Calculated properties

CuPt-ordered Ga2AsP (space group R3m) | r²SCAN | formation energy: -0.48 eV per atom
HfZnPN (space group R-3m, No. 166), holes | r2SCAN with spin–orbit coupling (remark: The undoped crystal's own electrons and holes change the coefficient by 10 μV/K or more up to 10¹⁹ per cm³ at 600 K and up to 10²⁰ at 900 K, and the second set's often at heavier doping and lower temperature too. Those values hang on the gap, and on giving electrons and holes the same relaxation time. r2SCAN usually makes a gap too narrow. HSE06 gives these bands a gap of 0.78 eV) | Seebeck coefficient at 900 K (doping 1e+18 per cm³): 82 μV/K | Seebeck coefficient at 900 K (doping 1e+19 per cm³): 152 μV/K | Seebeck coefficient at 900 K (doping 1e+20 per cm³): 206 μV/K | Seebeck coefficient at 900 K (doping 1e+21 per cm³): 58 μV/K
Sr<sub>6</sub>Fe(CN<sub>2</sub>)<sub>2</sub>N<sub>3</sub> (space group P2<sub>1</sub>2<sub>1</sub>2, No. 18), at 300 kelvin | r²SCAN | cubic forces at classical thermal displacements percent of harmonic: 18 | four phonon percent of heat carrying phonons scattering: 19 | tunnelling percent of conductivity: 22
SrPb2SnO (space group P4/mmm) | r²SCAN (remark: doubtful: the cell and its end members may not have kept one structure) | energy of mixing from Sr3SnO and Pb3SnO in the Pm-3m structure: -92.76 meV/atom
GaAl<sub>3</sub>P<sub>2</sub>Sb<sub>2</sub> (space group Cm, No. 8), (001) biaxial strain, ε = +3% | HSE | volume: 25.5 Å³ per atom
Sb3TeSe2 (space group P-3m1) | r2SCAN+rVV10 | shear modulus: 21 GPa | Young's modulus: 52 GPa
Mg<sub>3</sub>PN<sub>3</sub> (space group P6<sub>3</sub>/mmc, No. 194), P = 3 GPa | HSE | volume: 12.6 Å³ per atom
Be<sub>3</sub>Mg<sub>3</sub>S<sub>5</sub>Te (space group P3m1, No. 156) | r2SCAN0 | calculated smallest direct gap: 3.689 eV
WNb<sub>2</sub>S<sub>2</sub>Se<sub>2</sub>Te<sub>2</sub> (space group P3m1, No. 156) | r²SCAN (remark: doubtful: it includes the strain energy of another functional's geometry) | formation energy: -0.70 eV per atom
RhNi7 (space group Fm-3m) | PBEsol+DMFT | largest lasting moment of a d shell in the paramagnet: 0.431 μB | largest instantaneous moment of a d shell: 1.225 μB | mass enhancement of the quasiparticles: 2.138
CaVSi2O7 (space group C2) | r2SCAN+U | other spins edge below the valence band top: 1.02 eV | other spins edge above the conduction band bottom: 0.83 eV
NdNiGe3 (space group Cmmm) | r2SCAN, from the Fermi surface | mean plasma frequency: 3.91 eV
Fe<sub>14</sub>ZnAl (space group P4/mmm, No. 123) | r²SCAN | mean Bader basin volume (Fe): 12.2 Å³ | mean Bader basin volume (Zn): 12.1 Å³ | mean Bader basin volume (Al): 7.9 Å³
VSb<sub>4</sub> (space group C2/c, No. 15) | rMS-RPBEl (remark: doubtful: it relaxed to a cell whose proportions differ from the given one's by over 8%) | density of states within about 0.2 eV of the Fermi level: 0.271 states/eV per atom | spin polarisation near the Fermi level: 31.52 % | largest spin moment on one atom: 2.336 μB
Sr<sub>2</sub>RuH<sub>6</sub> (space group Fm-3m, No. 225) | r²SCAN | static dielectric constant: 9.8
Cs<sub>2</sub>H<sub>6</sub>TeO<sub>6</sub>Cl<sub>2</sub> (space group P2<sub>1</sub>/c, No. 14) | r²SCAN | elastic constant (C44): 8.7 GPa | elastic constant (C55): 8.7 GPa | elastic constant (C66): 10.5 GPa | elastic constant (C15): -2.1 GPa | elastic constant (C25): 4.1 GPa | elastic constant (C35): 0.1 GPa
PbTe<sub>3</sub> (space group I4/mmm, No. 139) | r2SCAN+rVV10 | volume: 32.9 Å³ per atom
HfZr<sub>5</sub>Zn<sub>4</sub> (space group P4/mmm, No. 123) | r²SCAN | absorption of a small sphere in water (400 to 700 nm): 13 μm²/μm³ | absorption of a small sphere in water (700 to 1350 nm): 5.3 μm²/μm³
Zr<sub>2</sub>VPd<sub>9</sub> (space group P4/mmm, No. 123) | r²SCAN | electrons per atom (filled shells, Zr 4d): 2.8 | band centre from the Fermi level (filled shells, Zr 4d): -3.37 eV | electrons per atom (filled shells, V 3d): 3.6 | band centre from the Fermi level (filled shells, V 3d): -1.83 eV | electrons per atom (filled shells, Pd 4d): 9.3 | band centre from the Fermi level (filled shells, Pd 4d): -3.32 eV
Cr5Os (space group P4/mmm) | r²SCAN | reflectance (450 nm): 59 % | reflectance (550 nm): 59 % | reflectance (633 nm): 58 % | reflectance (650 nm): 57 %
LaLu3N2Se2F2 (space group Cm), +1% biaxial strain in the (010) plane, other dimensions held | r²SCAN | energy relative to the unstrained cell: 1.862 meV/atom | mean in-plane stress, positive in tension: 1.531 GPa
Sc-terminated ScB<sub>2</sub>(0001) covered by Ba(110) | r2SCAN+rVV10 | work of separation: 1.40 J/m² | work of adhesion (at most twice the metal's surface energy): 0.80 J/m² | contact angle: 0 degrees | spacing: 3.38 Å
LiScPtIn (space group F-43m, No. 216) | r²SCAN | mean Bader charge (Li): 0.84 e | mean Bader charge (Sc): 1.57 e | mean Bader charge (Pt): -2.22 e | mean Bader charge (In): -0.19 e
Cs2RbP2 (space group C2/c) | r2SCAN+rVV10 | volume: 37.0 Å³ per atom
KMnPuSe<sub>3</sub> (space group Cmcm, No. 63) | r2SCAN+rVV10 shifted to the HSE06 gap | calculated onset above band gap: 0.04 eV | onset of direct absorption at 10 per μm: 3.28 eV | direct absorption at 589 nm: 0.00 per μm | efficiency of an ideal solar cell 0.5 μm thick by direct absorption: 9.4 %
SrBe2(PO4)2 (space group P21/c) | r²SCAN | energy above hull: 0.0 meV/atom | cohesive energy: 5.92 eV/atom | density: 3.24 g/cm³; vs experiment: density = 3.244 g/cm³ (strontiohurlbutite, calculated from X-ray cell, X-ray diffraction)
Y<sub>2</sub>MnIr<sub>3</sub>P<sub>4</sub> (space group P-4m2, No. 115) | r²SCAN | states at Fermi level with spin-orbit coupling: 0.32 per eV per atom | cohesive energy with spin-orbit coupling: 5.47 eV/atom
Ca<sub>5</sub>InAl<sub>2</sub> (space group I4/mcm, No. 140) | r²SCAN | electrons per atom (filled shells, In 5s): 1.6 | band centre from the Fermi level (filled shells, In 5s): -5.15 eV | electrons per atom (filled shells, In 5p): 3.6 | band centre from the Fermi level (filled shells, In 5p): -0.96 eV | electrons per atom (filled shells, Al 3p): 3.2 | band centre from the Fermi level (filled shells, Al 3p): -1.31 eV
CrMoO4 (space group C2/c) | HSE | calculated least direct gap: 2.17 eV
Na<sub>2</sub>Te(111) [Fm-3m] on a GeO<sub>2</sub>(101) [P4<sub>2</sub>/mnm] substrate | r2SCAN+rVV10 | work of separation: 0.632 J/m² | shortest distance across: 2.23 Å
Sc<sub>2</sub>FeRu<sub>3</sub> (space group R-3m, No. 166) | r²SCAN (remark: metallic, and in good metals electrons carry most of the heat) | bulk over shear modulus: 3.32 | longitudinal sound speed: 5.63 km/s | transverse sound speed: 2.61 km/s | mean sound speed: 2.94 km/s | Debye temperature: 349 K | minimum lattice thermal conductivity: 0.96 W/(m K)
Ba3Zr2VO9 (space group C2/m), at 600 K | r2SCAN+U | lattice thermal conductivity within one 100 nm grain (a): 2.7 W/(m K) | lattice thermal conductivity within one 100 nm grain (b): 2.4 W/(m K) | lattice thermal conductivity within one 100 nm grain (c): 2.5 W/(m K)